Calculated properties

Crystal & Symmetry & Theory & Result \\
\hline
Pb4SnSSe4 & R3m & DFT (PBEsol) & unit cell volume (hexagonal axes, Z = 3) 822.3 Å³ \\
EuY$_2$O$_4$ & Cmcm, #63 & r2SCAN meta-GGA & cell volume V 409.9 Å³; number of atoms in the cell 28 \\